First-principles data

[r2SCAN] tetragonal ZnAl₂S₄ (I4̄2m): wavenumber of the most intense infrared band = 413 cm^-1, maximum IR mode intensity = 881 km/mol, sum of IR intensities = 2849 km/mol, frequency of the highest polar LO mode = 527 cm^-1
[r2SCAN+rVV10] monoclinic LaPS₄ (P2₁/m): elastic modulus c44 = 7.3 GPa, elastic modulus c55 = 12.7 GPa, elastic modulus c66 = 8.9 GPa, elastic modulus c15 = 4.2 GPa, elastic modulus c25 = -1.0 GPa, elastic modulus c35 = 0.5 GPa
[r2SCAN] orthorhombic ZnGe₄(NH₃)₂S₉(101) (I2₁2₁2₁) (remark: perhaps lowered by a distortion): surface energy γ = 0.17 J/m2
[r2SCAN + SOC] hexagonal ZnWN₂ (P6₃mc) (remark: The undoped crystal's own electrons and holes change the coefficient by 10 μV/K or more up to 10¹⁹ per cm³ at 300 K, up to 10²⁰ at 600 K and up to 10²⁰ at 900 K, and the second set's often at heavier doping and lower temperature too. Those values, of which some even have their sign reversed, hang on the overlap, and on giving electrons and holes the same relaxation time. r2SCAN can close a real gap. HSE06 gives these bands a gap of 0.35 eV): undoped electrical conductivity over relaxation time along the a axis at 300 K = 2.6 ×10¹⁸ per Ω m s, undoped electrical conductivity over relaxation time along the a axis at 600 K = 5.2 ×10¹⁸ per Ω m s, undoped electrical conductivity over relaxation time along the a axis at 900 K = 8.6 ×10¹⁸ per Ω m s, undoped electrical conductivity over relaxation time along the c axis at 300 K = 4.7 ×10¹⁸ per Ω m s, undoped electrical conductivity over relaxation time along the c axis at 600 K = 9.1 ×10¹⁸ per Ω m s, undoped electrical conductivity over relaxation time along the c axis at 900 K = 15 ×10¹⁸ per Ω m s
[HSE06] tetragonal NaMoCl₆ (P4₂/m): largest sphere-integrated Mo moment magnitude = 0.70 μB
[r2SCAN] monoclinic TiGe₂O₆ (C2/c): average electronic dielectric constant = 3.70, average total dielectric constant (electronic + ionic) = 10.7, mean polar optical phonon energy = 76 meV, average phonon energy = 52 meV
[HSE06] cubic Laves phase LaFe₂, neutral missing iron atom, 24-atom supercell: DOS near EF (about ±0.4 eV) = 0.627 states/eV per atom, spin polarization around the Fermi energy = -26.15 %, total spin moment per cell = 37.59 μB, maximum site-projected spin moment = 3.093 μB
[r2SCAN] monoclinic CdHg₃Te₂Se₂ (C2): D_calc = 7.247 g/cc, avg. NN distance rNN = 2.713 angstrom, cell parameter a = 14.23 angstrom, lattice constant b = 6.374 angstrom, lattice parameter c = 6.366 angstrom, conventional-cell β = 116.5 °
[r2SCAN] hexagonal ordered YSe₀.₂₅S₀.₇₅ (P6₃/mmc): unscreened Drude ħω_p = 3.09 eV, smallest eigenvalue of the unscreened plasma frequency tensor = 1.89 eV, lowest-energy plasmon = 2.96 eV, width of the transparent region above the plasmon frequency = 0.00 eV, localized surface plasmon resonance quality factor −ε1/ε2 at 633 nm = 1.9, fraction of incident sunlight absorbed by an opaque specimen = 32 %
[PBEsol] trigonal CaZrP₂O₈ (P3̄m1): wavenumber of the lowest-lying optical phonon at the Brillouin zone centre (negative if imaginary) = -107.5 cm^-1, mean clamped-ion dielectric constant = 3.334, long-wavelength index of refraction (isotropic average) = 1.826, birefringence (ne − no) = 0.001
[r2SCAN+U] monoclinic K₃VF₆ (C2/m) (remark: elastically unstable): elastic modulus c46 = -3.1 GPa
[r2SCAN+rVV10 with HSE06 band edges] tetragonal K₅AgO₂S (P4/mmm), missing oxygen atom: (1+/0) donor level above the valence band = 1.30 eV, (1+/0) donor level below the conduction band = 1.63 eV